First-principles data

Cs3SnPSe7 [P-1] was studied in r2SCAN+rVV10, where its bulk modulus equals 14 GPa.